Calculated properties

r²SCAN predicts that CBTS (#152) has an elastic constant (C11) of 94.7 GPa, an elastic constant (C12) of 38.7 GPa, an elastic constant (C13) of 41.9 GPa, an elastic constant (C33) of 96.7 GPa, an elastic constant (C44) of 28.4 GPa and an elastic constant (C14) of -0.7 GPa. HSE06+D3(BJ) predicts that GeBiTe3 (R-3) has a lowest optical phonon at the zone centre (negative if imaginary) of 31.57 cm⁻¹. r²SCAN predicts that Y3CP (Cmcm) has a shear modulus of 58.0 GPa, a Young's modulus of 143 GPa, a Poisson ratio of 0.24, a density of 4.87 g/cm³, a hydrostatic bulk modulus of 89.8 GPa and a universal anisotropy index of 0.33. HSE06 predicts that monoclinic barium bismuthate (#12) (ε$_{biax}$ = +2% in the (001) plane) has a calculated smallest direct gap of 1.800 eV. r²SCAN+rVV10 predicts that the Bi$_2$In$_4$S$_9$ (001)/GaSb (110) interface has a work of separation of 0.71 J/m², a shortest distance across of 2.36 Å and an interface dipole of -0.35 eV. the study of a defect (r²SCAN+rVV10, along one configuration coordinate) gives Fe on Cu's site in CuGaTeSe (I212121) a width of the defect's emission band at half its height, at 300 K of 0.16 eV. r²SCAN+D3(BJ)-ATM predicts that K$_4$H$_2$O$_2$BrCl (#6) (remark: doubtful: it includes the strain energy of another functional's geometry) has an energy of formation of -1.8 eV/atom. r²SCAN with spin–orbit coupling predicts that hole transport in AlLiB$_{14}$ (#74) has a highest power factor over relaxation time (300 K) of 12 ×10¹⁰ W/(m K² s), a highest power factor over relaxation time (600 K) of 32 ×10¹⁰ W/(m K² s) and a highest power factor over relaxation time (900 K) of 47 ×10¹⁰ W/(m K² s). HSE06 gives Bi$_2$Si$_2$O$_7$ (#12) a lattice constant a of 7.069 Å, a lattice constant b of 9.346 Å, a lattice constant c of 4.715 Å, a density of 6.351 g/cm³, a mean distance to the nearest neighbour of 1.749 Å and a β of the conventional cell of 100.3 °. r²SCAN predicts that In$_4$Zn$_2$La$_3$ (#12) has an energy of formation of -0.6 eV/atom. r²SCAN predicts that ordered Ti$_{0.5}$Hf$_{0.5}$ (#51) (remark: doubtful: it relaxed to a cell whose proportions differ from the given one's by over 8%) has a density of states within about 0.2 eV of the Fermi level of 0.901 states/eV per atom, a mean Fermi velocity of 3.101 10⁵ m/s, a Drude plasma energy (mean over directions) of 3.807 eV and a resistivity times mean free path, ρλ (mean over directions) of 13.50 10⁻¹⁶ Ω m². r²SCAN predicts that the (100) surface plane of MgCu$_2$SiSe$_2$S$_2$ (#5) has a surface ionization energy of 5.0 eV. HSE06 predicts that TcH$_2$Br$_6$ (#15) has a calculated band gap of 2.4 eV. r²SCAN gives Ti5O (C2/c) a resistivity times mean free path along worst axis of 35.0 ×10⁻¹⁶ Ω m². r²SCAN+D4 predicts that isokite (MgCaPO$_4$F) (sheared by +1.12% between the [100] and [010] axes) has a mean electronic relative permittivity of 2.623 and a long-wavelength refractive index (mean over directions) of 1.619. In the lab, unstrained MgCaPO4F (isokite, C2/c) shows a refractive index of 1.594 (at 589 nm, monoclinic). HSE06 gives Al$_3$GaP$_3$Sb (#8) a shortest distance from Ga to its first shell of neighbours of 2.430 Å and a longest distance from Ga to its first shell of neighbours of 2.451 Å. r²SCAN+rVV10 gives C$_{34}$H$_{30}$N$_4$O$_{12}$ (#2) a hole mass (at 10° from [1−10]) of 4.4 m_e and a hole mass (at 13° from [110]) of 15 m_e. r²SCAN+rVV10 predicts that PuPdRbS$_3$ (#11) has a magnetisation of 0.29 T and a spin polarisation at Fermi level of 35 %. r²SCAN+U+rVV10 gives rubidium tetrachloromanganate(II) (#139) a mean electron mass of 5.40 m_e. r²SCAN with HSE06 band edges gives a Mg-site vacancy (V$_\text{Mg}$) in ordered Mg$_{0.25}$Zn$_{0.75}$O (#31) (optimal growth conditions for forming the defect) (remark: further charges may be stable) a formation energy with Fermi level at valence band top (charge +3) of 3.83 eV, a formation energy with Fermi level at valence band top (charge +2) of 3.31 eV, a formation energy with Fermi level at valence band top (charge +1) of 4.02 eV, a formation energy with Fermi level at valence band top (charge 0) of 5.16 eV, a formation energy with Fermi level at valence band top (charge -1) of 5.30 eV and a formation energy with Fermi level at valence band top (charge -2) of 7.15 eV. r²SCAN with HSE06 band edges predicts that a Ge-site vacancy (V$_\text{Ge}$) in AlTlGeS$_3$ (#11) has a transition level above valence band (0/-1) of 0.01 eV, a transition level below conduction band (0/-1) of 1.10 eV, a transition level above valence band (-1/-2) of 0.05 eV and a transition level below conduction band (-1/-2) of 1.06 eV. r²SCAN predicts that MgNb2O6 (P21/c) (at 300 K) has a cubic forces at classical thermal displacements percent of harmonic of 14, a four phonon percent of heat carrying phonons scattering of 5 and a tunnelling percent of conductivity of 10. r²SCAN gives AlMo$_2$C (#160) a lattice constant a of 3.007 Å and a lattice constant c of 20.27 Å. r²SCAN with spin–orbit coupling gives conduction electrons in GaCaN (#129) (remark: The undoped crystal's own electrons and holes change the coefficient by 10 μV/K or more up to 10²¹ per cm³ at 300 K, up to 10²¹ at 600 K and up to 10²¹ at 900 K, and the second set's often at heavier doping and lower temperature too. Those values hang on the overlap, and on giving electrons and holes the same relaxation time. r2SCAN can close a real gap. HSE06 gives these bands no gap) a highest power factor over relaxation time (300 K) of 1.1 ×10¹⁰ W/(m K² s), a highest power factor over relaxation time (600 K) of 4.5 ×10¹⁰ W/(m K² s) and a highest power factor over relaxation time (900 K) of 10 ×10¹⁰ W/(m K² s). r²SCAN gives SnPb$_4$S$_4$Se (#166) (ε$_{biax}$ = -1% in the (0001) plane) an energy relative to the unstrained cell of 1.388 meV/atom and a mean in-plane stress, positive in tension of -0.837 GPa. r²SCAN gives Y2Pd4SnGe3 (P-4m2) a mean Bader basin volume (Y) of 16.3 Å³, a mean Bader basin volume (Pd) of 20.7 Å³, a mean Bader basin volume (Sn) of 20.4 Å³ and a mean Bader basin volume (Ge) of 18.2 Å³. r²SCAN gives Ga$_4$ZnAs$_4$S (#160) a bulk over shear modulus of 1.61, a longitudinal sound speed of 5.12 km/s, a transverse sound speed of 2.99 km/s, a mean sound speed of 3.31 km/s, a Debye temperature of 351 K and a minimum lattice thermal conductivity of 0.78 W/(m K). r²SCAN predicts that Sn$_4$AgPd$_3$Y$_2$ (#115) (remark: metallic, and in good metals electrons carry most of the heat) has a bulk over shear modulus of 4.28, a longitudinal sound speed of 3.98 km/s, a transverse sound speed of 1.68 km/s, a mean sound speed of 1.90 km/s, a Debye temperature of 202 K and a minimum lattice thermal conductivity of 0.52 W/(m K). r²SCAN predicts that Li$_2$Au$_4$Y (#139) (at the lattice parameters of YAu$_4$Ag$_2$) has a reflectance at 589 nm of 51.32 %, a refractive index at 589 nm of 2.455, an extinction coefficient at 589 nm of 2.870, a refractive index at 193 nm of 0.925 and an extinction coefficient at 193 nm of 1.739. PET-OMat-S (machine-learned potential) predicts that rubidium hexabromotellurate (#87) has a volume of 39 Å³/atom. r²SCAN+rVV10 predicts that a-(Al$_2$O$_3$)$_{0.25}$(MgO)$_{0.387}$(SiO$_2$)$_{0.362}$ (remark: a learned potential made the glass) has a harmonic heat capacity (500 K) of 1.02 J/(g K) and a harmonic heat capacity (600 K) of 1.08 J/(g K). r²SCAN+U predicts that Cs2NaCeF6 (Fm-3m) has a site moments (Ce) of 0.93 μB.